Simulation summary

We ran r²SCAN on monoclinic Y$_{4}$PS$_{2}$ (C2/m, No. 12) and found that its interband ε2 (0.5 eV) is 37, its interband ε2 (0.75 eV) is 27, its interband ε2 (1 eV) is 22, its interband ε2 (1.25 eV) is 16, its interband ε2 (1.5 eV) is 12 and its interband ε2 (2 eV) is 8.5.
When orthorhombic Tl$_{3}$VO$_{4}$ (thallium(I) orthovanadate) (Imm2, No. 44) is calculated with r²SCAN, the largest longitudinal e is 0.41 C/m², the largest longitudinal d is 18.1 pC/N, the size of hydrostatic d is 10.0 pC/N, the largest longitudinal g is 143 mV m/N, the largest thickness coupling k2 is 4.4 % and the largest shear thickness coupling k2 is 5.6 %.